Crystal & Space group & System & Functional & Remark & Result \\
\hline
hexagonal Hf3 Se4 & P6_3/m & - & DFT-HSE06 & - & theoretical energy gap including spin-orbit interaction 0.00 eV \\
trigonal Cu2 P2 Sc1 & P-3m1 & - & DFT-r2SCAN & - & mean Bader atomic volume of scandium 10.5 Å^3; mean Bader atomic volume of copper 12.5 Å^3; mean Bader atomic volume of phosphorus 20.8 Å^3 \\
orthorhombic C5 Si3 Ti2 & Imm2 & - & M06-SX & - & theoretical minimum vertical band gap 2.046 eV \\
NbNi3 & Fmmm & - & PET-OMAD-S (machine-learned potential) & - & G_Hill 98.63 GPa; VRH-averaged elastic modulus E 256.1 GPa; c11 305.6 GPa; c12 176.5 GPa; c13 155.7 GPa; c33 315.9 GPa \\
HfPb2GeO8 & Cmm2 & on the lattice of HfSn2GeO8 & HSEsol & - & theoretical minimum vertical band gap 2.483 eV \\
tetragonal Au3 Ca4 Ge1 & I4/mmm & - & DFT-r2SCAN & - & average volume per atom 24 Å³ per atom \\
tetragonal Ag1 Cu4 Zn5 & P4/mmm & - & DFT-r2SCAN & metallic, and in good metals electrons carry most of the heat & B/G 3.42; longitudinal elastic wave velocity (v_l) 4.50 km s⁻¹; sound velocity v_T (shear mode) 2.06 km s⁻¹; average sound speed v_avg 2.33 km s⁻¹; Debye temperature θ_D 294 K; κ_min 0.87 W/(m K) \\
monoclinic O1 S2 Sm2 & P2_1/c & - & DFT-HSE06 & 4f levels left out & theoretical bandgap 3.4 eV \\
tetragonal Cu3 Fe1 S4 & I-42m & - & r2SCAN with spin–orbit coupling & - & sulfur orbital moment m_orb for S ∥ c -0.003 Bohr magnetons; S orbital moment for magnetization along the a axis -0.003 Bohr magnetons \\
LiLa2MoO6 & P21/c & - & r2SCAN+U & - & electron m* (∥ b) 1.3 mₑ; electron effective mass at 3° from the c axis 4.9 mₑ; m_e* at 3° from the (100) plane normal 29 mₑ \\
tetragonal Co1 Mn3 Sn4 & P4/mmm & - & DFT (LDA) & - & DOS within ~0.2 eV of E_F 0.762 states/eV per atom; near-E_F spin polarization -20.90 %; largest local magnetic moment (spin contribution) 3.434 Bohr magnetons \\
monoclinic In1 Se3 Si1 & C2/m & Cl_Se defect, site 4i at 0.31 0 0.39 & DD-RSH-CAM & - & (-/+) thermodynamic transition level above the valence band edge 1.31 eV; (-/+) thermodynamic transition level below the conduction band edge 0.13 eV \\